Computed values

| Crystal | Space group | Theory | Result |
|---|---|---|---|
| ZrIr | Pnma | r²SCAN | unit cell volume 146.9 Å³; number of atoms in the cell 8; volume per atom 18.36 Å³ |
| hexagonal VAs | P6$_3$/mmc | PET-OMat-S (machine-learned potential) | volume of the unit cell 61.34 Å³; number of atoms in the cell 4; volume per atom 15.34 Å³ |